Calculated properties

cesium germanium iodide (11-20)/ruthenium diphosphide (101) stack by r2SCAN+rVV10 with HSE06 band edges => valence offset (film less substrate) 0.59 eV, conduction offset (film less substrate) 0.61 eV
Pnnm RuAs2(001) on P6322 SrTa4O11(10-12) by r2SCAN+rVV10 with HSE06 band edges => valence offset (film less substrate) 2.83 eV, conduction offset (film less substrate) -1.09 eV
potassium bismuth sulfide (10-14)/germanium(110) stack by r2SCAN+rVV10 with HSE06 band edges => valence offset (film less substrate) -1.24 eV
P-4m2 InGaAs2(100) [zincblende (110)] on P-4m2 InGaP2(100) [zincblende (110)] by r2SCAN+rVV10 with dielectric-dependent hybrid r2SCAN band edges (remark: not checked against measurements) => valence offset (film less substrate) 0.55 eV, conduction offset (film less substrate) -0.76 eV
zinc telluride (110)/zirconium triselenide (001) stack by r2SCAN+rVV10 with HSE06 band edges => valence offset (film less substrate) 0.379 eV, conduction offset (film less substrate) 1.47 eV
indium antimonide (100)/tin telluride (100) stack, lattice match 3 by r2SCAN+rVV10 with HSE06 band edges => valence offset (film less substrate) -0.173 eV, conduction offset (film less substrate) -0.339 eV
neodymium gallate (001)/lanthanum rhodate (100) stack by r2SCAN+rVV10 with HSE06 band edges (remark: 4f levels left out) => valence offset (film less substrate) -1.63 eV, conduction offset (film less substrate) 1.89 eV
zinc telluride (100)/SrMg2As2(10-11) stack by r2SCAN+rVV10 with HSE06 band edges => valence offset (film less substrate) 0.0645 eV, conduction offset (film less substrate) 0.240 eV
phosphorus pentoxide (100)/silver gallium telluride (110) stack by r2SCAN+rVV10 with HSE06 band edges => valence offset (film less substrate) -5.73 eV, conduction offset (film less substrate) 0.822 eV
zinc selenide (110)/molybdenum diselenide (0001) stack by r2SCAN+rVV10 with HSE06 band edges => valence offset (film less substrate) -0.749 eV, conduction offset (film less substrate) 0.191 eV
gallium antimonide (100)/zinc telluride (100) stack, lattice match 2 by HSE06 => valence offset (film less substrate) 0.51 eV [measured: the interface of GaSb with ZnTe: valence band offset 0.34 eV (GaSb's edge is the higher, (110) face, crystalline ZnTe on GaSb(110), photoemission)]
P42/nmc HfO2(100) on P3121 BeF2(10-10) by r2SCAN+rVV10 with HSE06 band edges => valence offset (film less substrate) 2.94 eV, conduction offset (film less substrate) -1.82 eV
potassium hexachlorostannate (100)/lead selenide (100) stack by r2SCAN+rVV10 with HSE06 band edges => valence offset (film less substrate) -2.69 eV
lanthanum phosphide (100)/zinc orthostannate (001) [spinel (100)] stack by r2SCAN+rVV10 with HSE06 band edges => valence offset (film less substrate) 2.72 eV, conduction offset (film less substrate) -0.02 eV
F-43m ScAuSn(110) on F-43m CdTe(110) by r2SCAN+rVV10 with HSE06 band edges => valence offset (film less substrate) 1.43 eV, conduction offset (film less substrate) 0.30 eV
zinc tin antimonide (110)/cubic cadmium selenide (110) stack by HSE06 (remark: not checked against measurements) => valence offset (film less substrate) 1.50 eV, conduction offset (film less substrate) 0.48 eV